Simulation summary

Crystal & Symmetry & Functional & DOS at the Fermi level [per eV per atom] \\
\hline
Hf2MnCoIr2Al2 & P-4m2 & r²SCAN & 0.29 \\